DFT results

At the HSE06 hybrid DFT level, Cr5Al2CN2 (R-3m) (remark: not the ground state) shows a total magnetic moment of 9.3 μB per formula unit. According to rSCAN, L12 FeNi3 (Pm-3m) has a total magnetic moment of 5.29 μB/formula unit. At the SCAN level, FeCoB (Fmmm) shows a net magnetic moment of 3.61 μB/formula unit. At the DFT-LDA level, Cd4BeSe5 (I-4) shows a M_tot per f.u. of 0.00 Bohr magnetons. At the r2SCAN meta-GGA level, FeCoNi3 (Cm) shows a total magnetic moment of 6.91 μB per formula unit. At the r2SCAN meta-GGA level, Pr2Au3Sb (Pmm2) (remark: 4f moments left out) shows a total magnetic moment per formula unit of 0.00 μB. At the r2SCAN meta-GGA level, Ba5HgTa24O66 (P321) shows a total magnetic moment of 0.00 μB per formula unit. At the r2SCAN meta-GGA level, GaAlSb2 (P3m1) shows a magnetic moment per formula unit of 0.00 μB.